## Au₇SnSr₂ (space group P4̄m2)
DFT-r2SCAN results
unscreened Drude plasma energy: 4.34 eV
lowest principal unscreened plasma frequency: 3.39 eV
plasmonic quality factor −ε1/ε2 at 633 nm: 0.59
opaque-surface solar absorptance α_sol: 34 %
visible transmittance T_vis at a film thickness of 10 nm: 40 %
spectral extent of optical hyperbolicity: 0.00 eV

## FeNiGa2 (space group P4/mmm), Zn substituting for Ga, 1 in 16
r2SCAN+rVV10 results
ΔE_sub: 0.18 eV